DFT results

Formula, Symmetry, System, Functional, Result
CaY4S7, "Cm, No. 8", 300 K, r²SCAN, lattice thermal conductivity (a) 1.5 W/(m K); lattice thermal conductivity (b) 1.9 W/(m K); lattice thermal conductivity (c) 1.2 W/(m K)
monoclinic BiCrO3, -, 600 K, r²SCAN+U, lattice thermal conductivity (a) 2.0 W/(m K); lattice thermal conductivity (b) 2.0 W/(m K); lattice thermal conductivity (c) 1.8 W/(m K)
SrY2O4, "Cmcm, No. 63", 600 K, r²SCAN, lattice thermal conductivity 4.0 W/(m K); isotopically pure lattice thermal conductivity 4.0 W/(m K); lattice thermal conductivity in 100 nm grains 3.3 W/(m K); lattice thermal diffusivity 1.5 mm²/s; isochoric heat capacity 2.66 MJ/(m³ K); heat capacity weighted anharmonic linewidth percent of frequency 4.2
BiInTeO6, "P-31c, No. 163", 300 K, r²SCAN, lattice thermal conductivity (a) 4.4 W/(m K); lattice thermal conductivity (b) 4.4 W/(m K); lattice thermal conductivity (c) 3.7 W/(m K)
SrMnPtO6, "P312, No. 149", 600 K, r²SCAN, lattice thermal conductivity (a) 3.7 W/(m K); lattice thermal conductivity (b) 3.7 W/(m K); lattice thermal conductivity (c) 1.7 W/(m K)
pyroxene CaNiGe2O6, -, 300 K, r²SCAN+U, lattice thermal conductivity 5.8 W/(m K); isotopically pure lattice thermal conductivity 5.8 W/(m K); lattice thermal conductivity in 100 nm grains 4.2 W/(m K); lattice thermal diffusivity 2.2 mm²/s; isochoric heat capacity 2.62 MJ/(m³ K); heat capacity weighted anharmonic linewidth percent of frequency 1.8
AlSiTe3, "P-31m, No. 162", 600 K, r²SCAN+rVV10, lattice thermal conductivity (a) 3.1 W/(m K); lattice thermal conductivity (b) 3.1 W/(m K); lattice thermal conductivity (c) 0.56 W/(m K)
Zn2MnSbO6, P1, at 600 K, r²SCAN+U, lattice thermal conductivity 3.0 W/(m K); isotopically pure lattice thermal conductivity 3.0 W/(m K); lattice thermal conductivity in 100 nm grains 2.4 W/(m K); lattice thermal diffusivity 0.83 mm²/s; isochoric heat capacity 3.59 MJ/(m³ K); heat capacity weighted anharmonic linewidth percent of frequency 5.4
CuCoGeS4, "Imma, No. 74", 600 K, r²SCAN, lattice thermal conductivity 5.6 W/(m K); isotopically pure lattice thermal conductivity 5.6 W/(m K); lattice thermal conductivity in 100 nm grains 3.3 W/(m K); lattice thermal diffusivity 2.3 mm²/s; isochoric heat capacity 2.45 MJ/(m³ K); heat capacity weighted anharmonic linewidth percent of frequency 2.3
HoScO3, "Pnma, No. 62", 300 K, r²SCAN, lattice thermal conductivity 2.7 W/(m K); isotopically pure lattice thermal conductivity 2.7 W/(m K); lattice thermal conductivity in 100 nm grains 2.1 W/(m K); lattice thermal diffusivity 1.0 mm²/s; isochoric heat capacity 2.70 MJ/(m³ K); heat capacity weighted anharmonic linewidth percent of frequency 4.2
AgCuScF6, C2/c, at 300 K, r²SCAN, lattice thermal conductivity (a) 1.2 W/(m K); lattice thermal conductivity (b) 1.2 W/(m K); lattice thermal conductivity (c) 0.71 W/(m K)
CuSbO3F, "P-1, No. 2", 600 K, r²SCAN, lattice thermal conductivity (a) 4.0 W/(m K); lattice thermal conductivity (b) 3.2 W/(m K); lattice thermal conductivity (c) 4.1 W/(m K)
SrMg2WN4, "Pmn21, No. 31", 300 K, r²SCAN, lattice thermal conductivity (a) 13 W/(m K); lattice thermal conductivity (b) 6.4 W/(m K); lattice thermal conductivity (c) 8.7 W/(m K)
BaDy2CuO5, "Pnma, No. 62", 300 K, r²SCAN, lattice thermal conductivity (a) 4.1 W/(m K); lattice thermal conductivity (b) 4.8 W/(m K); lattice thermal conductivity (c) 3.8 W/(m K)
BaGa2SiS6, "P1, No. 1", 600 K, r²SCAN, lattice thermal conductivity (a) 0.58 W/(m K); lattice thermal conductivity (b) 0.62 W/(m K); lattice thermal conductivity (c) 0.59 W/(m K)
Ba2LaAlTe5, Cmc21, at 300 K, r²SCAN+rVV10, lattice thermal conductivity 1.2 W/(m K); isotopically pure lattice thermal conductivity 1.2 W/(m K); lattice thermal conductivity in 100 nm grains 0.94 W/(m K); lattice thermal diffusivity 1.1 mm²/s; isochoric heat capacity 1.09 MJ/(m³ K); heat capacity weighted anharmonic linewidth percent of frequency 1.5